DFT results

Calculations on Ag2GeO3 (Cc, #9) with DFT (LDA) (remark: doubtful: it includes the strain energy of another functional's geometry) yield a heat of formation of -0.95 eV per atom.